Task: estimate the Boltzmann equation in r2SCAN+U result for monoclinic CuO in C2/c (temperature: 300) (remark: without scattering by spins).
Answer: mean lattice thermal conductivity in r2SCAN+U at 300 K 54.2 W/(m K), lattice thermal conductivity in its worst direction at 300 K by the Boltzmann equation in r2SCAN+U 34.52 W/(m K) and ratio of the best direction's lattice thermal conductivity to the worst's at 300 K by the Boltzmann equation in r2SCAN+U 2.01
In the lab, it shows a thermal conductivity of 17.7 W/(m K) (ceramic, 310.9 K).

Q: What does Boltzmann equation in r2SCAN+U give for MgCo2MnO6 in R3, No. 146 (temperature: 300) (remark: without scattering by spins)?
A: The mean lattice thermal conductivity in r2SCAN+U at 300 K is 33.1 W/(m K), the lattice thermal conductivity in its worst direction at 300 K by the Boltzmann equation in r2SCAN+U is 32.40 W/(m K) and the ratio of the best direction's lattice thermal conductivity to the worst's at 300 K by the Boltzmann equation in r2SCAN+U is 1.07.